DFT results

Nb5S8 (P312)
functional: r²SCAN+rVV10
logarithmic volume derivative of the magnetic moment: 1.17
bulk modulus B: 77.0 GPa

RbScO2 (R-3m)
functional: DFT (PBEsol)
lowest optical-branch frequency at the BZ center (negative for an imaginary mode): 92.60 cm⁻¹
mean κ_lat (T = 300 K): 7.407 W m⁻¹ K⁻¹
κ_ph(300 K) perpendicular to the c axis: 8.536 W m⁻¹ K⁻¹
phonon thermal conductivity along the c-axis at 300 K: 5.148 W m⁻¹ K⁻¹
directionally averaged lattice thermal conductivity at 300 K without isotope scattering: 7.450 W m⁻¹ K⁻¹

K3GeTe3 (C2/c)
functional: r²SCAN+rVV10
E_hull: 0.0 meV/atom
cohesive energy: 3.00 eV atom⁻¹
density ρ: 3.70 g/cc
heat of formation with spin-orbit effects included: -0.947 eV atom⁻¹

Sc2MgFeRh2 (P-3m1)
functional: r2SCAN meta-GGA
maximum on-site magnetic moment: 2.38 μ_B
J_s: 0.00 T
magnitude of the spin polarisation of the Fermi-level density of states: 0.00 %
lowest energy among non-FM spin configurations, referenced to FM: -35 meV per magnetic atom

C7H5FO2 (P21/c)
functional: r²SCAN+rVV10 shifted to the HSE06 gap
static refractive index n(0): 1.74
ε_∞: 3.04
index of refraction at 589 nm: 1.79
Δn (long-wavelength limit): 0.311
birefringence Δn at 589 nm: 0.349
Abbe number (ν_d): 20

Y3Au2Ga9 (Immm)
functional: r2SCAN meta-GGA
ħω_p: 4.15 eV
Fermi-surface rms average of v_F: 6.72 ×10⁵ m/s
figure of merit ρ_0λ: 20.5 ×10⁻¹⁶ Ω m²
ħω_p,min: 3.27 eV
maximum Drude plasma frequency: 4.64 eV
product of resistivity and electron mean free path along the most favourable axis: 17.8 ×10⁻¹⁶ Ω m²

KInS (P21/m), +2% biaxial strain in the (001) plane
functional: r2SCAN meta-GGA
cell parameter a: 6.238 Å
unit cell dimension b: 4.514 Å
unit-cell edge length c: 7.347 Å
density ρ: 3.287 g/cc
mean nearest-neighbor separation: 2.830 Å
minimum first-shell distance around In: 2.634 Å

CoRhS4 (P21/c)
functional: r2SCAN meta-GGA
ħω_p: 1.92 eV
Fermi-surface rms average of v_F: 3.04 ×10⁵ m/s
figure of merit ρ_0λ: 49.5 ×10⁻¹⁶ Ω m²
ħω_p,min: 1.88 eV
maximum Drude plasma frequency: 1.99 eV
product of resistivity and electron mean free path along the most favourable axis: 42.2 ×10⁻¹⁶ Ω m²